* Cs3RbSn4Bi2Sb2 in Pm, monoclinic, superlattice with a 2 + 2 repeat: PBEsol formation enthalpy -0.32 eV/atom
* HfZrO4 in Pc, Si on Hf's site next to Sr on Hf's site, an ordered alloy: r2SCAN metastable (−2/−1) level relative to the valence band maximum 0.68 eV
* La2Rh4Sn3As in P-4m2, tetragonal: r2SCAN unscreened free-carrier plasma energy ħω_p 3.54 eV, smallest principal value of unscreened ħω_p 2.44 eV, lowest-energy plasmon 12.12 eV, solar-weighted absorptance of an optically thick sample 45 %, T_vis of a 10 nm film 32 %, spectral width of the indefinite-permittivity range 0.00 eV
* Hf3O3N2 in Cm, Al on Hf's site, site 2a at 0.73 0 0.88: r²SCAN with HSE06 band edges full width at half maximum of the emission band at 300 K for electron capture at charge 0 0.64 eV